Simulation summary

compound, symmetry, theory, result
ZrNa2Br6, R-3, r2SCAN+rVV10, unit cell volume (hexagonal axes) 806.5 Å³; number of formula units Z 3; volume per atom 29.87 Å³
GaMo2TiC2, P63/mmc, r2SCAN+SOC, unit cell volume 144.3 Å³; number of formula units Z 2; volume per atom 12.02 Å³
Pt2RbSe3, R-3m, PBE, unit cell volume (hexagonal axes) 1020 Å³; number of atoms in the cell 36
IrRu2, P-3m1, PET-OMat-S (machine-learned potential), unit cell volume (3 atoms) 42.12 Å³; volume per atom 14.04 Å³